First-principles data

orthorhombic Rh3SrO6 (space group Pnma, #62)
functional: DFT (r2SCAN)
unit cell volume (80 atoms): 932.0 Å³
volume per atom: 11.65 Å³

tetragonal LiSrSF (space group P4/nmm, #129)
functional: DFT-PBEsol
conventional cell volume (Z = 2): 136.4 Å³

C16 FeZr2
functional: DFT (r2SCAN)
unit cell volume (Z = 4): 222.9 Å³

monoclinic KRbGe2H6 (space group Pm, #6)
functional: PET-OMat-S+D3(BJ) (machine-learned potential)
unit cell volume (10 atoms): 172.0 Å³

hexagonal BiIn2Ag6Sb (space group P-6m2, #187)
functional: DFT-PBEsol
unit cell volume: 220.3 Å³
number of formula units Z: 1
volume per atom: 22.03 Å³

Ge5Te2I2 (space group P-3m1)
functional: r2SCAN+rVV10
volume of the unit cell: 274.9 Å³
number of atoms in the cell: 9

Sr3FeIrO6 (space group R-3c)
functional: DFT-PBEsol
unit cell volume (hexagonal axes, 66 atoms): 872.0 Å³

trigonal Sn2S3Se (space group P3m1, #156)
functional: rVV10
unit cell volume: 145.3 Å³
number of formula units Z: 1
volume per atom: 24.22 Å³

cubic Sc3MgS4 (space group Pm-3m, #221)
functional: DFT (r2SCAN)
volume of the conventional unit cell (Z = 1): 141.8 Å³

trigonal BiBaKI6 (space group P312, #149)
functional: DFT (r2SCAN)
cell volume: 461.3 Å³
number of atoms in the cell: 9

tetragonal In2Rh4HfSi (space group P4/mmm, #123)
functional: PET-OMat-S (machine-learned potential)
unit cell volume: 128.1 Å³
number of formula units Z: 1
volume per atom: 16.01 Å³

rhombohedral In7PAs5Sb (space group R3m, #160)
functional: GFN1-xTB (tight binding)
volume of the unit cell (hexagonal axes): 1206 Å³
number of formula units Z: 3
volume per atom: 28.71 Å³

La3AlSe6 (space group Cmc21)
functional: HSE06+D3
unit cell volume: 1118 Å³
number of formula units Z: 4

RhPtZnIn (space group Pmmm)
functional: BLYP
unit cell volume: 67.72 Å³
number of formula units Z: 1

triclinic TcMo3O12 (space group P1, #1)
functional: r2SCAN+U
conventional cell volume (Z = 1): 214.2 Å³
volume per atom: 13.39 Å³

NaNO2 (space group Imm2)
functional: MACE-MPA-0 (machine-learned potential)
unit cell volume (Z = 2): 112.3 Å³
volume per atom: 14.04 Å³

rhombohedral In7Nb2C (space group R-3m, #166)
functional: DFT (r2SCAN)
cell volume V (hexagonal axes): 656.4 Å³
number of atoms in the cell: 30

rhombohedral Ag4TeS7 (space group R3, #146)
functional: DFT-PBEsol
cell volume (hexagonal axes): 721.1 Å³
number of formula units Z: 3

orthorhombic Zn3Pd2Ba (space group Cmcm, #63)
functional: DFT (r2SCAN)
cell volume: 479.3 Å³
number of formula units Z: 4

hexagonal Sc2SbTe (space group P63/mmc, #194)
functional: r2SCAN+rVV10
cell volume: 201.9 Å³
number of atoms in the cell: 8
volume per atom: 25.24 Å³

zinc-blende CdSe (space group F-43m, #216)
functional: hybrid DFT (HSE06)
unit cell volume: 232.1 Å³
number of formula units Z: 4
volume per atom: 29.01 Å³

trigonal PdAg2K3Br9 (space group P-3m1, #164)
functional: r2SCAN+rVV10
unit cell volume (Z = 1): 438.8 Å³
volume per atom: 29.25 Å³

cubic NaGeH3 (space group P213, #198)
functional: DFT (r2SCAN)
volume of the unit cell: 335.0 Å³
number of formula units Z: 4
volume per atom: 16.75 Å³

hexagonal BeNaSb (space group P63/mmc, #194)
functional: r2SCAN+rVV10
conventional cell volume (Z = 2): 135.7 Å³

monoclinic TaTi3C (space group C2/m, #12)
functional: DFT (r2SCAN)
volume of the conventional unit cell: 302.6 Å³
number of atoms in the cell: 20

rock-salt GeTe
functional: CHGNet 0.3.0 (machine-learned potential)
cell volume: 217.3 Å³
number of formula units Z: 4

triclinic N2S6O4 (space group P1, #1)
functional: PBE+D3
unit cell volume (Z = 1): 222.6 Å³
volume per atom: 18.55 Å³

tetragonal MnIr (space group P4/mmm, #123)
functional: DFT-PBEsol
remark: doubtful: the run may have ended in a false, metastable or unconverged electronic or spin state
cell volume: 25.34 Å³
number of formula units Z: 1

monoclinic Ta2ScLuO8 (space group P2, #3)
functional: DFT (r2SCAN)
volume of the conventional unit cell: 145.5 Å³
number of formula units Z: 1

tetragonal Pd2ScLa (space group P4/mmm, #123)
functional: DFT (r2SCAN)
volume of the unit cell (Z = 1): 83.69 Å³

tetragonal PdBi2
functional: r2SCAN+rVV10
unit cell volume (6 atoms): 147.5 Å³

ZnMoN2 (space group P63/mmc)
functional: DFT (r2SCAN)
conventional cell volume (Z = 2): 78.96 Å³